DFT results

## tetragonal rhenium iridium aluminum germanide (Re₂IrAl₃Ge₂) [P4mm, No. 99], (110) surface plane
r²SCAN results
specific surface energy: 1.7 J/m²

## cubic indium nickel antimonide (InNiSb) [F-43m, No. 216], (110) surface plane, 8.7 Å slab
r²SCAN results
specific surface energy: 0.6 J/m²

## Ru2Ni2Cu [I4/mmm], (110) surface, 7.4 Å film
r²SCAN results
specific surface energy: 2.7 J/m²

## tetragonal Cd₂OTe (110) surface [I-42d, No. 122], 8.2 Å slab
HSE results
remark: doubtful: it includes the strain energy of another functional's geometry
specific surface energy: 0.4 J/m²

## tetragonal platinum telluride (Pt₈Te) [I4/mmm, No. 139], (211) surface plane
r²SCAN results
specific surface energy: 1.1 J/m²

## Y2C3 [I-43d], (100) surface, ending in half a plane of C over Y2C
r²SCAN results
specific surface energy: 1.3 J/m²

## tetragonal calcium iron silicide (CaFe₂Si₂) [I4/mmm, No. 139], (101) surface plane, outermost layer half a layer of Ca, subsurface Fe
r²SCAN results
specific surface energy: 1.7 J/m²

## hexagonal MnPtGa (11-24) surface
r²SCAN results
specific surface energy: 1.4 J/m²

## anti-NiAs-type rhodium monoboride (10-11) surface
r²SCAN results
specific surface energy: 2.0 J/m²

## Cd3ZnS4 [P-43m], (110) surface
r2SCAN+rVV10 results
specific surface energy: 0.6 J/m²

## cubic Sc-Zr-Ir-Ag compound ScZrIrAg (110) surface [F-43m, No. 216], 7.0 Å slab
GGA-PBEsol results
specific surface energy: 1.4 J/m²

## tetragonal Na₂CdGeO₄ (100) surface [I-4, No. 82], 5.1 Å slab
GGA-PBEsol results
specific surface energy: 0.7 J/m²

## orthorhombic Nb₂C (niobium hemicarbide) [Pbcn, No. 60], (010) surface plane, outermost layer Nb₂C, subsurface Nb₂C
r²SCAN results
specific surface energy: 3.1 J/m²

## triclinic SnSO₄ (tin(II) sulfate) [P-1, No. 2], (001) surface plane, outermost layer half a layer of O, subsurface S
r2SCAN+rVV10 results
specific surface energy: 0.4 J/m²

## Cs2PdI2Cl4 [I4/mmm], (213) surface
r2SCAN+rVV10 results
specific surface energy: 0.2 J/m²

## trigonal strontium zinc oxide (SrZn₄O₅) [P3m1, No. 156], (11-22) surface plane
r²SCAN results
remark: perhaps lowered by a distortion
specific surface energy: 0.5 J/m²